{"formula": "Pd₅CuZn₆", "sg": "Cmmm, No. 65", "xc": "r²SCAN", "ε_2^inter(0.5 eV)": 36, "ε_2^inter(0.75 eV)": 25, "ε_2^inter(1 eV)": 17, "ε_2^inter(1.25 eV)": 13, "ε_2^inter(1.5 eV)": 9.5, "ε_2^inter(2 eV)": 7.8}
{"formula": "P63/mmc Hf(10-11) on Fm-3m PbSe(100)", "xc": "r²SCAN+rVV10", "minimum distance across the interface d_min [Å]": 2.65, "interfacial dipole shift [eV]": -0.47}
{"formula": "Tb₃Pt₂Ga₉", "sg": "Immm, No. 71", "xc": "r²SCAN", "density of states at the Fermi level [per eV per atom]": 0.28}
{"formula": "CuAl3P2Se2", "sg": "P-4m2", "xc": "r²SCAN", "constant-volume specific heat capacity at 298 K [J/g·K]": 0.476}
{"formula": "BaRa₂Ga₃Si₃H₃", "sg": "R3, No. 146", "xc": "r²SCAN", "calculated band-gap energy [eV]": 0.9}
{"formula": "V₂W₇", "sg": "P3̄m1, No. 164", "xc": "r²SCAN", "bulk modulus K [GPa]": 293}
{"formula": "La₃NiInS₇", "sg": "P6₃, No. 173", "xc": "r²SCAN and HSE06", "vibrational frequency with the highest IR intensity [cm⁻¹]": 180, "integrated intensity of the strongest infrared absorption band [km/mol]": 1061, "total integrated IR intensity [km/mol]": 5537, "highest polar longitudinal optical phonon frequency [cm⁻¹]": 370}
{"formula": "Nb₅VN₃", "sg": "Cm, No. 8", "xc": "r²SCAN", "E_f [eV/atom]": -1.0}
{"formula": "BaIn₄Te₇", "sg": "Pmn2₁, No. 31", "xc": "HSE06", "calculated band-gap energy [eV]": 1.6}
{"formula": "C₈H₉FN₆O", "sg": "P1̄, No. 2", "xc": "r²SCAN+rVV10", "V_zz(O) [×10²¹ V/m²]": -12.6, "electric field gradient asymmetry η at the oxygen nucleus": 0.82, "magnitude of e²qQ/h at the O site [MHz]": 7.83, "highest O NQR frequency [MHz]": 2.13, "V_zz(F) [×10²¹ V/m²]": 28.3, "electric field gradient asymmetry η at the fluorine nucleus": 0.07}
{"formula": "chalcopyrite CuGaS2", "sg": "I-42d", "case": "Cu 2p3/2 core level", "xc": "HSE06", "binding energy relative to the valence band maximum [eV]": 929.52}
{"formula": "Sr4CrRuO8", "sg": "Cmmm", "xc": "r²SCAN+U and HSE06", "ε_inf": 5.10, "ionic contribution to the dielectric constant": 11.3, "refraction index": 2.26, "birefringence magnitude": 0.235, "sub-gap reflectivity R": 0.149, "electronic polarisability [Å³ per formula unit]": 25.9}
{"formula": "Sc₂IrCuGa₄", "sg": "Amm2, No. 38", "xc": "r²SCAN", "worst-axis ρ_0λ [×10⁻¹⁶ Ω m²]": 29.2}
{"formula": "MgNi₂O₄(001) surface", "sg": "I4₁/amd, No. 141", "xc": "r²SCAN", "remark": "on (001), next to Ni and O", "E_a(H₂* dissociation, r2SCAN) [eV]": 0.86, "dissociative adsorption barrier of gas-phase H₂ (r2SCAN) [eV]": 0.783, "r2SCAN dissociative adsorption energy of H₂ (adjacent fragments) [eV]": 0.06, "DFT-r2SCAN transition-state energy for bond cleavage in H₂ [eV]": 0.78}
{"formula": "AgCuCd₄", "sg": "C2/m, No. 12", "xc": "HSE06", "calculated band-gap energy [eV]": 0.0}
{"formula": "Ba2Pd3AuSb4", "sg": "P-4m2", "xc": "r²SCAN+rVV10", "density of states at the Fermi level [per eV per atom]": 0.47}
{"formula": "KPdCl₃", "sg": "C2/m, No. 12", "xc": "r²SCAN+rVV10", "volume per atom [Å3/atom]": 29}
{"formula": "RbVBr3", "sg": "P63/mmc", "case": "-1.5% uniaxial strain along [1-100]", "xc": "PBEsol", "total magnetic moment per atom [μB per atom]": 0.6}
{"formula": "GaTeSe₂", "sg": "Pm, No. 6", "xc": "r²SCAN+rVV10", "elastic constant C46 [GPa]": 0.2}
{"formula": "Rb5LiO2Te", "sg": "P4/mmm", "case": "Ba on Rb's site, site 4i at 0 0.5 0.26", "xc": "DD-RSH-CAM", "E(1+/0) - E_VBM [eV]": 3.50, "E_CBM - E(1+/0) [eV]": 0.10}
{"formula": "Tm₂Fe₁₇C₃", "sg": "R3̄m, No. 166", "xc": "r²SCAN", "average partial charge on thulium by Bader partitioning [e]": 1.72, "average partial charge on iron by Bader partitioning [e]": 0.05, "average partial charge on carbon by Bader partitioning [e]": -1.44}
{"formula": "CuZnBr₄", "sg": "I4̄, No. 82", "xc": "r²SCAN+rVV10", "hole effective density of states (Nv) at 300 K [per cm³]": 2.8e+20, "splitting between the top valence band and the next same-spin band [eV]": 0.00, "ΔE to VB top of opposite spin [eV]": 0.00}
{"formula": "PbSnS₂", "sg": "P2₁/m, No. 11", "xc": "r²SCAN+rVV10", "volume per atom [Å3/atom]": 25}
{"formula": "BaAlSiH", "sg": "P3m1, No. 156", "xc": "HSE06 + spin-orbit coupling", "intrinsic σ/τ at 600 K [×10¹⁸ per Ω m s]": 0.00013, "intrinsic σ/τ at 900 K [×10¹⁸ per Ω m s]": 0.011}